Calculated properties

Compound & Symmetry & Theory & Result \\
\hline
CuMnHfSe$_{4}$ & #74 & r2SCAN & Hf a-axis RMS displacement at 298 K 0.102 Å; b-axis RMS displacement of Hf at 298 K 0.110 Å; rms vibrational amplitude of hafnium in the c direction at 298 K 0.114 Å; Se a-axis RMS displacement at 298 K 0.098 Å; b-axis RMS displacement of Se at 298 K 0.099 Å; rms vibrational amplitude of selenium in the c direction at 298 K 0.105 Å \\
Sr$_{3}$Al$_{2}$SnO$_{9}$ & #164 & r2SCAN & rms vibrational amplitude of strontium in the c direction at 298 K 0.081 Å; root-mean-square displacement of strontium perpendicular to the c axis at 298 K 0.081 Å; rms vibrational amplitude of aluminum in the c direction at 298 K 0.061 Å; root-mean-square displacement of aluminum perpendicular to the c axis at 298 K 0.062 Å; rms vibrational amplitude of tin in the c direction at 298 K 0.051 Å; root-mean-square displacement of tin perpendicular to the c axis at 298 K 0.052 Å \\
CrWO$_{4}$ & #65 & r²SCAN+U & Cr a-axis RMS displacement at 298 K 0.054 Å; b-axis RMS displacement of Cr at 298 K 0.052 Å; rms vibrational amplitude of chromium in the c direction at 298 K 0.051 Å; W a-axis RMS displacement at 298 K 0.048 Å; b-axis RMS displacement of W at 298 K 0.052 Å; rms vibrational amplitude of tungsten in the c direction at 298 K 0.050 Å \\
CaAgP & #62 & r2SCAN & Ca a-axis RMS displacement at 298 K 0.090 Å; b-axis RMS displacement of Ca at 298 K 0.091 Å; rms vibrational amplitude of calcium in the c direction at 298 K 0.089 Å; Ag a-axis RMS displacement at 298 K 0.131 Å; b-axis RMS displacement of Ag at 298 K 0.111 Å; rms vibrational amplitude of silver in the c direction at 298 K 0.100 Å \\
RbCrSe$_{2}$ & #160 & r2SCAN & rms vibrational amplitude of rubidium in the c direction at 298 K 0.116 Å; root-mean-square displacement of rubidium perpendicular to the c axis at 298 K 0.128 Å; rms vibrational amplitude of chromium in the c direction at 298 K 0.088 Å; root-mean-square displacement of chromium perpendicular to the c axis at 298 K 0.081 Å; rms vibrational amplitude of selenium in the c direction at 298 K 0.089 Å; root-mean-square displacement of selenium perpendicular to the c axis at 298 K 0.089 Å \\
Rb2Zn3O4 & C2/c & r2SCAN & Rb a-axis RMS displacement at 298 K 0.118 Å; b-axis RMS displacement of Rb at 298 K 0.120 Å; rms vibrational amplitude of rubidium in the c direction at 298 K 0.119 Å; Zn a-axis RMS displacement at 298 K 0.090 Å; b-axis RMS displacement of Zn at 298 K 0.092 Å; rms vibrational amplitude of zinc in the c direction at 298 K 0.087 Å \\
ScGa$_{2}$AlO$_{6}$ & #15 & r2SCAN & Sc a-axis RMS displacement at 298 K 0.081 Å; b-axis RMS displacement of Sc at 298 K 0.059 Å; rms vibrational amplitude of scandium in the c direction at 298 K 0.058 Å; Ga a-axis RMS displacement at 298 K 0.063 Å; b-axis RMS displacement of Ga at 298 K 0.066 Å; rms vibrational amplitude of gallium in the c direction at 298 K 0.060 Å \\
huanghoite-(Ce) (BaCe(CO$_{3}$)$_{2}$F) & - & r²SCAN+U & rms vibrational amplitude of barium in the c direction at 298 K 0.094 Å; root-mean-square displacement of barium perpendicular to the c axis at 298 K 0.140 Å; rms vibrational amplitude of cerium in the c direction at 298 K 0.083 Å; root-mean-square displacement of cerium perpendicular to the c axis at 298 K 0.082 Å; rms vibrational amplitude of carbon in the c direction at 298 K 0.093 Å; root-mean-square displacement of carbon perpendicular to the c axis at 298 K 0.083 Å \\